Within PET-MAD-S 1.6 (machine-learned potential), hR24-WB3 (R-3m) is found to have a bulk modulus B of 297 GPa.

Within DFT (r2SCAN), Ru2Ge (Pnma) is found to have a bulk modulus B of 255 GPa.

Measurements on Cu (Fm-3m) find a bulk modulus of 140 GPa (293 K, soft). fcc Cu was studied in rev-vdW-DF2, where its bulk modulus B equals 148 GPa.

Experiment gives Na (Im-3m) a bulk modulus of 6.6 GPa (bcc, single crystal, 300 K, adiabatic). Na (Im-3m) was studied in SCAN, where its bulk modulus B equals 7 GPa.

Within DFT (r2SCAN), HfRh3 (Pm-3m) is found to have a bulk modulus B of 240 GPa.

Cu₂ZnTiS₄ (I4̄, #82) was studied in DFT-PBEsol, where its bulk modulus B equals 88 GPa.

Within DFT-PBEsol, BiInTe₂ (R3̄m, #166) is found to have a bulk modulus B of 38 GPa.

Within DFT (r2SCAN), YMg₂Pt (Cmcm, #63) is found to have a bulk modulus B of 73 GPa.

Within DFT-PBEsol, Zr₃PdZn₂ (P4mm, #99) is found to have a bulk modulus B of 124 GPa.

Within DFT-PBEsol, KCd₂GaSe₄ (I4̄, #82) is found to have a bulk modulus B of 42 GPa.

Mg₂CdTeSe₂ (P2₁, #4) was studied in PET-OMAD-S (machine-learned potential), where its bulk modulus B equals 42 GPa.

Within r2SCAN+rVV10, Y₂CBr₂ (R3̄m, #166) is found to have a bulk modulus B of 41 GPa.